## Hf₄Ru₁₂C₃ (P4/mmm, tetragonal)
r2SCAN meta-GGA results
mean net atomic charge of Hf from Bader analysis: 1.74 e
mean net atomic charge of Ru from Bader analysis: -0.33 e
mean net atomic charge of C from Bader analysis: -1.00 e

## CaAs (P-62m)
r²SCAN+rVV10 results
4s orbital population per As atom (occupied states): 1.8
occupied As 4s band center relative to the valence band maximum: -10.50 eV
4p orbital population per As atom (occupied states): 4.5
occupied As 4p band center relative to the valence band maximum: -2.38 eV

## YNiZn₁₁ (P1̄, triclinic)
r2SCAN meta-GGA results
D(E) averaged from about 0.4 eV below to about 0.4 eV above E_F: 0.339 states/eV per atom

## Li₃SbS₃Te (R3m, rhombohedral)
HSE06 hybrid DFT results
remark: doubtful
hole eff. mass (directional harmonic avg.): 1.573 mₑ

## CaNi₃Ge₂ (P6₃/mmc, hexagonal)
r2SCAN meta-GGA results
shear elastic modulus: 41.9 GPa
modulus of elasticity: 111 GPa
Poisson's ratio (μ): 0.32
theoretical density: 6.45 g/cm3
incompressibility K: 99.6 GPa
A_U: 0.71

## Rb₄P₂₁I (Cmcm, orthorhombic)
r²SCAN+rVV10 shifted to the HSE06 gap results
refractive index in the long-wavelength limit: 2.46
high-frequency dielectric constant: 6.07
optical constant n at 589 nm: 2.68
long-wavelength Δn: 0.231
birefringence at 589 nm: 0.287
E_onset (direct absorption, α = 1/μm): 2.46 eV

## SrRuPdAs₂ (I4̄m2, tetragonal)
r2SCAN meta-GGA results
ε_1 at 633 nm: 0.73
imaginary part of the dielectric function at 633 nm: 13

## PdAuAgIn (I4̄m2, tetragonal), -3.6% (100) biaxial strain
TM results
D(E) averaged from about 0.2 eV below to about 0.2 eV above E_F: 0.356 states/eV per atom
average electron speed at the Fermi level: 9.797 10⁵ m/s
energy difference ΔE with respect to the unstrained lattice: 19.97 meV atom⁻¹
mean in-plane stress (negative in compression): -6.221 GPa

## YRuP (P6̄2m, hexagonal)
r2SCAN meta-GGA results
4d orbital population per Y atom (occupied states): 2.2
centroid of the occupied Y 4d PDOS (E_F = 0): -3.26 eV
4d orbital population per Ru atom (occupied states): 7.4
centroid of the occupied Ru 4d PDOS (E_F = 0): -2.39 eV
3p orbital population per P atom (occupied states): 3.6
centroid of the occupied P 3p PDOS (E_F = 0): -4.26 eV

## Sc2ZrSnB (P4/mmm)
r2SCAN meta-GGA results
interband contribution to ε_2 at 3 eV: 16
interband contribution to ε_2 at 5 eV: 9.7

## Rb₂ZnCl₂F₂ (I4/mmm, tetragonal)
r2SCAN meta-GGA results
electron effective mass m_n* (density of states): 0.51 mₑ
effective density of states at the conduction band edge at 300 K: 9e+18 per cm³
E_CB2 − E_CB1: 2.97 eV
m_h: 4.2 mₑ
hole density-of-states effective mass: 6.3 mₑ
N_v at 300 K: 4e+20 per cm³

## NbCoPtSi2 (I-4m2)
r2SCAN meta-GGA results
D(E) averaged from about 0.2 eV below to about 0.2 eV above E_F: 0.721 states/eV per atom